{"compound": "KOs2O6", "space_group": "I4122", "method": "r2SCAN+rVV10", "spin polarisation of the current along its most favourable direction [%]": 0.0, "largest altermagnetic band splitting [eV]": 0.00, "mean altermagnetic spin-splitting energy ⟨ΔE⟩ [eV]": 0.000, "E(lowest non-altermagnetic order) − E(lowest altermagnetic order) [meV per magnetic atom]": -2.2}